Calculated properties

| Crystal | Symmetry | Theory | Hole eff. mass (in-plane) [m_e] | mdh* [m_e] | Hole effective density of states (Nv) at 300 K [per cm³] | Splitting between the top valence band and the next same-spin band [eV] | Energy distance to the opposite-spin VBM [eV] |
|---|---|---|---|---|---|---|---|
| PuI2Cl | Immm, #71 | r²SCAN+rVV10 | 7.9 | 4.1 | 2e+20 | 0.08 | 0.99 |